formula; space group; case; functional; result; experiment
orthorhombic LaPtZn₃; Cmcm, #63; -; DFT (r2SCAN); "distance to the convex hull 24 meV atom⁻¹; cohesive energy 3.45 eV/atom; electronic density of states at the Fermi level N(E_F) 0.33 per eV per atom; bare Sommerfeld coefficient 3.85 mJ/(mol K²); mass density 9.06 g/cm³; E_form (SOC) -0.634 eV/atom"; -
orthorhombic CaIrCu; Imma, #74; -; DFT (r2SCAN); "distance to the convex hull 0.0 meV atom⁻¹; cohesive energy 4.74 eV/atom; electronic density of states at the Fermi level N(E_F) 0.57 per eV per atom; bare Sommerfeld coefficient 4.05 mJ/(mol K²); mass density 9.59 g/cm³; E_form (SOC) -0.370 eV/atom"; -
In2Al2AsSb3; P-4m2; -; DFT (r2SCAN); "lowest ω_opt(Γ) (< 0 if imaginary) 38.15 1/cm; direction-averaged CLTE at room temperature 5.223 ×10⁻⁶ K⁻¹; average Grüneisen parameter at room temperature 0.649; constant-pressure heat capacity at room temperature 187.76 J/(mol K); S(298.15 K) 293.84 J/(mol K)"; -
AlB2-type molybdenum diboride (MoB2); -; (112̄0) biaxial strain, ε = +3%; PBEsol+DMFT; coefficient of the T-linear term in the electronic heat capacity 4.479 mJ/(mol K²); unstrained MoB2 (phase not stated): Sommerfeld coefficient 3.39 mJ/(mol K²)